Q: What does r2SCAN+rVV10 with HSE06 band edges give for Ti3AlC2(0001)/SrTiN2(001) (remark: this method failed a lab check: a barrier's change between two metals on one substrate)?
A: The electron barrier is -0.12 eV and the hole barrier is 2.04 eV.

Q: What does HSE06 give for substitutional C on the Si site at the Sc3Si5(11-20)/Si(001) interface (1.12×10¹⁴ per cm²) (remark: another sort of site lies lower; an idealized interface; the same calculation in r2SCAN failed its lab check)?
A: The electron barrier is 0.24 eV and the hole barrier is 0.91 eV.

Q: What does r2SCAN+rVV10 with HSE06 band edges give for Cu(111) in contact with La2SiO5(−101) (X1 oxyorthosilicate structure)?
A: The electron barrier is 2.88 eV.

Task: estimate the r2SCAN+rVV10 with HSE06 band edges result for Cu(111)/Pr2O2Se(0001) (remark: this method failed a lab check: a barrier's change between two metals on one substrate; 4f levels left out).
Answer: electron barrier 1.22 eV and hole barrier 1.78 eV

Q: What does r2SCAN+rVV10 with HSE06 band edges give for Pa-3 CoS2(100) on F-43m BN(100) (remark: this method failed a lab check: a barrier's change between two metals on one substrate)?
A: The electron barrier is 4.34 eV and the hole barrier is 1.45 eV.

Q: What does r2SCAN+rVV10 with HSE06 band edges give for V3B2(201)/YScO3(001) (remark: this method failed a lab check: a barrier's change between two metals on one substrate)?
A: The electron barrier is 2.25 eV and the hole barrier is 4.05 eV.

Task: estimate the r2SCAN+rVV10 with HSE06 band edges result for La10Si8O3(10-10)/SrNb2O6(101) (remark: this method failed a lab check: a barrier's change between two metals on one substrate).
Answer: electron barrier 0.19 eV and hole barrier 4.32 eV

Task: estimate the r2SCAN+rVV10 with HSE06 band edges result for TiN(100)/BaO(100) (remark: this method failed a lab check: a barrier's change between two metals on one substrate).
Answer: electron barrier 0.0476 eV and hole barrier 3.18 eV

Task: estimate the r2SCAN+rVV10 with HSE06 band edges result for CaTi2O4(001)/Cu3PSe4(110) (remark: this method failed a lab check: a barrier's change between two metals on one substrate).
Answer: electron barrier 0.51 eV and hole barrier 0.57 eV

Task: estimate the r2SCAN with hybrid band edges result for the Ge/a-Si0.9Y0.1O1.95 interface (remark: a learned potential made the glass; this method failed its lab check).
Answer: electron barrier 4.234 eV and hole barrier 4.007 eV

Q: What does r2SCAN+rVV10 with HSE06 band edges give for TiAl(101) in contact with AlF3(01−12) (rhombohedral trifluoride structure)?
A: The electron barrier is 2.36 eV.

Q: What does r2SCAN with HSE06 band edges give for a TiAl3 contact to diamond(110) (remark: this method failed its lab check)?
A: The electron barrier is 4.31 eV and the hole barrier is 0.98 eV.

Q: What does r2SCAN+rVV10 with HSE06 band edges give for NiAl(110) in contact with MgGa2O4(001) (spinel structure)?
A: The electron barrier is 1.39 eV.

Task: estimate the r2SCAN with HSE06 band edges result for a PtPb4 contact to AlGaN2(10-10) (remark: this method failed its lab check).
Answer: electron barrier 2.09 eV and hole barrier 2.09 eV

Q: What does r2SCAN+rVV10 with HSE06 band edges give for monolayer GeSe on Ti(0001) (remark: the sheet didn't stay whole; this method failed a lab check: a barrier's change between two contacts, against spectra)?
A: The electron barrier is 1.13 eV and the hole barrier is 0.743 eV.

Task: estimate the r2SCAN+rVV10 with HSE06 band edges result for Ga(010) in contact with GaN(11−20) (wurtzite structure).
Answer: electron barrier 1.14 eV

Q: What does r2SCAN+rVV10 with HSE06 band edges give for Bi3Se4(0001)/CdCl2(0001) (remark: this method failed a lab check: a barrier's change between two metals on one substrate)?
A: The electron barrier is 0.988 eV and the hole barrier is 3.87 eV.

Task: estimate the r2SCAN with hybrid band edges result for the GaN/a-Sc0.7Si0.3O1.65 interface (remark: a learned potential made the glass; this method failed a lab check: barrier for electrons).
Answer: electron barrier 2.761 eV

Task: estimate the r2SCAN with hybrid band edges result for the GaN/a-Al0.9La0.1O1.5 interface (remark: a learned potential made the glass; this method failed a lab check: barrier for electrons).
Answer: electron barrier 2.56 eV

Q: What does r2SCAN with HSE06 band edges give for a Ni contact to SiGe(001)?
A: The electron barrier is 0.760 eV and the hole barrier is 0.274 eV.

Task: estimate the r2SCAN+rVV10 with HSE06 band edges result for TaAs2(20-1)/cubic C(110) (remark: this method failed a lab check: a barrier's change between two metals on one substrate).
Answer: electron barrier 4.06 eV and hole barrier 1.24 eV

Q: What does r2SCAN+rVV10 with HSE06 band edges give for 1T'-MoTe2(001)/AgScO2(0001) (remark: this method failed a lab check: a barrier's change between two metals on one substrate)?
A: The electron barrier is 2.94 eV and the hole barrier is 0.58 eV.

Task: estimate the r2SCAN+rVV10 with HSE06 band edges result for Im-3m Nb(100) on I41/amd ThSiO4(110), fit 3 (remark: this method failed a lab check: a barrier's change between two metals on one substrate).
Answer: electron barrier 1.54 eV and hole barrier 5.27 eV

Q: What does r2SCAN+rVV10 with HSE06 band edges give for P213 RhSi(110) on Pm-3m KTaO3(110) (remark: this method failed a lab check: a barrier's change between two metals on one substrate)?
A: The electron barrier is -0.237 eV and the hole barrier is 3.67 eV.

Q: What does r2SCAN+rVV10 with HSE06 band edges give for the Zn(0001)–ZrSe3 monolayer interface (remark: the sheet didn't stay whole; this method failed a lab check: a barrier's change between two contacts, against spectra)?
A: The electron barrier is 0.584 eV and the hole barrier is 0.640 eV.

Q: What does r2SCAN+rVV10 with HSE06 band edges give for the Y(0001)–ZrSe3 monolayer interface (remark: the sheet didn't stay whole; this method failed a lab check: a barrier's change between two contacts, against spectra)?
A: The electron barrier is 0.255 eV and the hole barrier is 0.969 eV.

In the lab, Co on GaAs shows a Schottky barrier for electrons of 0.83 eV (film, 1e+16 carriers per cm³, MOCVD-grown GaAs, metal deposited in UHV, I-V) and a Schottky barrier for holes of 0.61 eV (single crystal, (100) face, p-type, I-V).
Q: What does r2SCAN with HSE06 band edges give for a Co contact to GaAs(001) (remark: this method failed a lab check: a barrier's change between two contacts on one III–V crystal; this method failed a lab check: a barrier's change between two nitrides or other such compounds on Si or Ge)?
A: The electron barrier is 0.67 eV and the hole barrier is 0.55 eV.

Task: estimate the r2SCAN+rVV10 with HSE06 band edges result for YMg(100)/MnS(100) (remark: this method failed a lab check: a barrier's change between two metals on one substrate).
Answer: electron barrier 1.01 eV and hole barrier 1.81 eV

Q: What does r2SCAN+rVV10 with HSE06 band edges give for Pd(001) in contact with Ta2O5(110) (B-type pentoxide structure)?
A: The electron barrier is 2.27 eV.

Task: estimate the r2SCAN with HSE06 band edges result for a LaGa2 contact to GaP(001) (remark: this method failed its lab check).
Answer: electron barrier 1.18 eV and hole barrier 1.05 eV

Q: What does r2SCAN with HSE06 band edges give for a LaPt5 contact to GaN(10-10) (remark: this method failed its lab check)?
A: The electron barrier is 1.61 eV and the hole barrier is 1.55 eV.

Q: What does r2SCAN+rVV10 with HSE06 band edges give for Ti2AlN(0001)/TeO2(110) (remark: this method failed a lab check: a barrier's change between two metals on one substrate)?
A: The electron barrier is 1.80 eV and the hole barrier is 2.33 eV.